When Rb2Pu2TiS6 (C2/m) is calculated with HSE06, the calculated direct band gap is 1.42 eV.

We ran HSE06 on Sr7CaIr2O12 (R32) and found that its calculated direct band gap is 1.42 eV.

We ran HSE06 on ilmenite-type CuVO3 (R-3) and found that its calculated direct band gap is 1.49 eV and its calculated SOC-corrected band gap is 1.44 eV.

We ran GW (G₀W₀@r2SCAN) on Ba3Zn3(TeO6)(PO4)2 (P321) and found that its calculated direct band gap is 5.98 eV, its quasiparticle renormalization factor Z at the VBM is 0.78, its Z_CBM is 0.84, its calculated SOC-corrected band gap is 5.90 eV and its calculated minimum direct band gap with spin-orbit coupling is 5.98 eV.

We ran r2SCAN+rVV10 on C5H10ClN3 (P212121) and found that its calculated direct band gap is 5.16 eV.

When magnesium pyrosulfate (Pa-3) is calculated with r²SCAN, the calculated direct band gap is 6.08 eV.

We ran HSE06 on ordered K0.5Na0.5TlBr4 (I-4) and found that its calculated direct band gap is 2.52 eV, its calculated SOC-corrected band gap is 2.41 eV and its calculated minimum direct band gap with spin-orbit coupling is 2.41 eV.

We ran HSE06 on bismuth(III) oxide (Pa-3) and found that its calculated direct band gap is 3.79 eV and its calculated SOC-corrected band gap is 3.41 eV. As measured, Bi2O3 (phase not stated) has a band gap of 2.8 eV (n-type electrode). As measured, Bi2O3 (β, tetragonal, P-421c) has a band gap of 2.58 eV.